We ran r2SCAN+U+rVV10 on YCrF6 (C2/m) and found that its principal component of the electric field gradient at the yttrium site is 13.0 ×10²¹ V/m², its Y-site field-gradient asymmetry parameter is 0.53, its principal component of the electric field gradient at the chromium site is 1.63 ×10²¹ V/m², its Cr-site field-gradient asymmetry parameter is 0.60, its magnitude of C<sub>Q</sub>(Cr) is 5.91 MHz and its highest pure quadrupole resonance frequency of chromium is 3.13 MHz. We ran DFT (r2SCAN) on AlKP<sub>4</sub>O<sub>12</sub> (#12) (evaluated at temperature T = 300 K) and found that its 90% quantile of the κ<sub>L</sub>-weighted phonon frequency distribution is 444 1/cm. We ran hybrid DFT (HSE06) on a vacancy on the oxygen site in amorphous Hf<sub>16.67</sub>Si<sub>16.67</sub>O<sub>66.67</sub> (at.%) (avg. over sites) (remark: this method missed its lab check; a learned potential made the glass) and found that its E<sub>t</sub> − E<sub>V</sub>, vertical transition -1 → 0 is 3.66 eV, its -1 → 0 charge transition level below the conduction band bottom, atoms fixed in the relaxed structure of charge state -1 is 2.28 eV, its E<sub>t</sub> − E<sub>V</sub>, vertical transition -2 → -1 is 3.61 eV and its -2 → -1 charge transition level below the conduction band bottom, atoms fixed in the relaxed structure of charge state -2 is 2.34 eV. When Sc2Pd2Ge3 (Cmcm) is calculated with DFT (r2SCAN), the imaginary part of the interband dielectric function at 0.5 eV is 38, the imaginary part of the interband dielectric function at 0.75 eV is 26, the imaginary part of the interband dielectric function at 1 eV is 24, the imaginary part of the interband dielectric function at 1.25 eV is 23, the imaginary part of the interband dielectric function at 1.5 eV is 25 and the imaginary part of the interband dielectric function at 2 eV is 21. We ran DFT (r2SCAN) on Ir<sub>4</sub>Pt<sub>3</sub>PdNi<sub>8</sub>O<sub>32</sub> (#47) and found that its density is 8.32 g/cc, its decomposition energy (negative if stable) is 33 meV/atom, its cohesive energy is 4.53 eV per atom and its D(E<sub>F</sub>) is 0.31 per eV per atom. When SnCuHf<sub>2</sub> (#123) is calculated with SevenNet-l3i5 (machine-learned potential), the lowest ω<sub>opt</sub>(Γ) (< 0 if imaginary) is 50.35 1/cm. When NiMo<sub>2</sub>TiP<sub>4</sub> (#164) is calculated with DFT (r2SCAN), the unscreened Drude plasma energy is 2.63 eV, the energy of the lowest plasmon mode is 21.50 eV, the opaque-surface solar absorptance α<sub>sol</sub> is 47 %, the visible light transmission (VLT) through a 10 nm film is 21 %, the spectral extent of optical hyperbolicity is 0.00 eV and the mean imaginary part of the interband dielectric function from 800 to 2500 nm is 33. When La<sub>8</sub>P<sub>3</sub>NTe<sub>4</sub> (#166) is calculated with r2SCAN+rVV10, the elastic constant C<sub>11</sub> is 121 GPa, the elastic constant C<sub>12</sub> is 38.5 GPa, the elastic constant C<sub>13</sub> is 54.0 GPa, the elastic constant C<sub>33</sub> is 113 GPa, the elastic constant C<sub>44</sub> is 55.5 GPa and the elastic constant C<sub>14</sub> is -20.6 GPa. We ran DFT (r2SCAN) on ZrLi<sub>2</sub>As<sub>2</sub> (#164) and found that its density of states at the Fermi level is 0.054 per eV per atom. We ran rVV10 on C<sub>3</sub>H<sub>9</sub>ClSi (#11) ([001], [010] shear strain component = +1.8%) and found that its elastic strain energy is 0.038 meV/atom and its shear stress τ is 0.066 GPa. When NbSr<sub>2</sub>O<sub>4</sub> (#139) is calculated with DFT (r2SCAN), the imaginary part of the interband dielectric function at 0.5 eV is 0.99, the imaginary part of the interband dielectric function at 0.75 eV is 8.0, the imaginary part of the interband dielectric function at 1 eV is 0.43, the imaginary part of the interband dielectric function at 1.25 eV is 0.19, the imaginary part of the interband dielectric function at 1.5 eV is 0.12 and the imaginary part of the interband dielectric function at 2 eV is 0.49. We ran r2SCAN+rVV10 on LiAl(SO<sub>3</sub>)<sub>2</sub>·10H<sub>2</sub>O (#1) and found that its decomposition energy (negative if stable) is 53 meV/atom. We ran DFT (PBEsol) on CdSr<sub>2</sub>S<sub>3</sub> (#71) and found that its lowest ω<sub>opt</sub>(Γ) (< 0 if imaginary) is -59.02 1/cm, its orientationally averaged electronic relative permittivity ε<sub>r</sub>,∞ is 6.033 and its isotropically averaged refractive index n(λ → ∞) is 2.456. When the polar orthorhombic hafnia-structured HfO<sub>2</sub>(100)–Pd(111) interface is calculated with r2SCAN+rVV10, the separation between the metal and substrate slabs is 1.72 Å. When CaSiN2 (Pca21) is calculated with an estimate of Ce³⁺'s light (r2SCAN+U ΔSCF and a learned potential's force constants), the estimated Ce³⁺ Stokes shift is 0.36 eV and the estimated FWHM of each of the two Ce³⁺ emission bands at 300 K is 246 meV. When ordered In<sub>0.125</sub>Al<sub>0.875</sub>As<sub>0.875</sub>P<sub>0.125</sub> (#8) (biaxial ε<sub>∥</sub> = -1.5%, (100) plane) is calculated with DFT (r2SCAN) (remark: doubtful), the m<sub>e</sub>* is 0.32 m₀. When Ca3PdIn3Ge2 (P-62m) is calculated with DFT (r2SCAN), the number of 4s electrons per germanium atom in filled states is 1.5, the E<sub>F</sub>-referenced center of mass of the occupied Ge 4s partial DOS is -8.22 eV, the number of 4p electrons per germanium atom in filled states is 3.6 and the E<sub>F</sub>-referenced center of mass of the occupied Ge 4p partial DOS is -2.05 eV. We ran DFT (r2SCAN) on Ni<sub>6</sub>Mg<sub>2</sub>N (#225) and found that its magnon bandwidth W is 182 meV. When a chlorine-on-carbon substitution complexed with a scandium-on-silicon substitution in 4H-SiC (#186) is calculated with hybrid DFT (HSE06) (remark: shallow levels aren't counted), the highest charge state in which the defect is stable is 2 e and the lowest stable charge state is -2 e. When hexagonal ZnSe is calculated with HSE06 with spin-orbit coupling where it matters, at 300 K, the HSE06 density-of-states hole mass m<sub>dh</sub> is 0.72 m₀. We ran DFT (r2SCAN) on Sr4AgZn3 (Pmm2) and found that its color coordinate L* is 85, its CIELAB a* is -3, its colour coordinate b* is 9 and its C* value in CIELAB color space is 10. When Y3Zr2NbN6 (C2/m) is calculated with DFT (r2SCAN), the Y 4d contribution to N(E<sub>F</sub>) in states per eV per Y atom is 0.23, the Zr 4d contribution to N(E<sub>F</sub>) in states per eV per Zr atom is 0.37, the Nb 4d contribution to N(E<sub>F</sub>) in states per eV per Nb atom is 1.60 and the N 2p contribution to N(E<sub>F</sub>) in states per eV per N atom is 0.12. When Pt2HfSi (Cmcm) is calculated with DFT (r2SCAN), the mean Bader effective charge Q<sub>B</sub> of Pt is -1.31 e, the mean Bader effective charge Q<sub>B</sub> of Hf is 1.90 e and the mean Bader effective charge Q<sub>B</sub> of Si is 0.71 e. We ran r2SCAN+rVV10 on the CaZn<sub>2</sub>As<sub>2</sub>(0001)/rhombohedral InSe(0001) interface and found that its work per unit area to separate the interface into two free surfaces is 0.466 J/m^2, its shortest interatomic distance across the interface is 2.71 Å and its interfacial dipole energy is 0.166 eV. When SnPt2S3Se3 (P3m1) (-2.4% biaxial strain in the (0001) plane) is calculated with HSE06+D3, the cell parameter a is 3.557 Å, the unit-cell parameter c is 17.33 Å, the density is 7.364 g/cc, the mean nearest-neighbor separation is 2.474 Å, the shortest Sn nearest-neighbour distance is 2.631 Å and the distance from Sn to its farthest first-shell neighbor is 2.635 Å. When IrLiFr<sub>3</sub>O<sub>4</sub> (#15) is calculated with DFT (r2SCAN), the E_above_hull is 0.0 meV/atom, the density is 7.89 g/cc and the spin-orbit-corrected formation energy per atom is -1.409 eV per atom. We ran r2SCAN+rVV10 on the ThO<sub>2</sub>(111)–Zr(0001) interface (remark: this method failed a lab check: a work of adhesion's change between two substrates) and found that its reversible work per unit area to separate the interface into two free surfaces is 1.57 J/m^2, its work of adhesion W<sub>ad</sub> (at most 2γ_metal) is 1.57 J/m^2 and its contact angle θ is 101 °. When AlIn<sub>2</sub>SbAs<sub>2</sub> (#156) is calculated with DFT (PBEsol), the formation energy from the elements is -0.17 eV per atom. We ran r2SCAN+rVV10 on RuAgRbCl<sub>6</sub> (#5) and found that its mean Bader effective charge Q<sub>B</sub> of Rb is 0.89 e, its mean Bader effective charge Q<sub>B</sub> of Ag is 0.66 e, its mean Bader effective charge Q<sub>B</sub> of Ru is 1.41 e and its mean Bader effective charge Q<sub>B</sub> of Cl is -0.49 e. When Mn<sub>2</sub>Nd<sub>2</sub>BaO<sub>7</sub> (#139) is calculated with r2SCAN+U (remark: metallic, and in good metals electrons carry most of the heat), the B/G ratio is 2.02, the longitudinal acoustic velocity is 6.19 km/s, the sound velocity v<sub>T</sub> (shear mode) is 3.38 km/s, the mean sound speed is 3.77 km/s, the Debye temp. is 477 K and the κ<sub>min</sub> is 1.3 W m-1 K-1. We ran DFT (PBEsol) on V<sub>2</sub>HfC<sub>2</sub> (#166) (under uniaxial strain of +1.5% in the [11-20] direction) and found that its near-Fermi-level density of states (DOS, window half-width ≈ 0.2 eV) is 0.448 states/eV per atom, its elastic strain energy is 2.789 meV/atom and its σ (uniaxial, tension positive) is 5.234 GPa. We ran r2SCAN and r2SCAN+rVV10 on ordered CuAlTe<sub>1.5</sub>S<sub>0.5</sub> (#5) (remark: signs depend on the cell's orientation) and found that its electronic part of the linear electro-optic coefficient r<sub>63</sub> is -0.98 pm/V, its electronic part of the linear electro-optic coefficient r<sub>52</sub> is -0.97 pm/V, its electronic part of the linear electro-optic coefficient r<sub>41</sub> is -0.97 pm/V, its electronic part of the linear electro-optic coefficient r<sub>43</sub> is -0.79 pm/V, its electronic part of the linear electro-optic coefficient r<sub>32</sub> is -0.78 pm/V and its electronic part of the linear electro-optic coefficient r<sub>12</sub> is 0.25 pm/V.